When Hf$_4$C$_3$N in R$\bar{3}$m (spin-orbit: if heavy) is calculated with the bands' velocities (r²SCAN, with PBEsol's spin-orbit correction), the Drude plasma frequency from r2SCAN, SOC-corrected where applicable is 4.67 eV.
We ran the bands' velocities (r²SCAN, with PBEsol's spin-orbit correction) on Y$_4$Sb$_3$Te$_5$ in P$\bar{4}$m2 (spin-orbit: if heavy) and found that its Drude plasma frequency from r2SCAN, SOC-corrected where applicable is 4.66 eV.
We ran the bands' velocities (r²SCAN, with PBEsol's spin-orbit correction) on Ta4Nb4W in I4/mmm (spin-orbit: if heavy) and found that its Drude plasma frequency from r2SCAN, SOC-corrected where applicable is 6.21 eV.